Computed values

r2SCAN+rVV10 with HSE06 band edges predicts that Fm-3m LiF(100) on P63mc CdS(10-10) has a VBO (LiF − CdS) of -3.65 eV and a CBO (LiF − CdS) of 6.00 eV. r2SCAN+rVV10 with HSE06 band edges predicts that Cmc21 Si2N2O(010) on P63mc BeO(11-20) has a VBO (Si2N2O − BeO) of 1.84 eV and a CBO (Si2N2O − BeO) of -1.10 eV.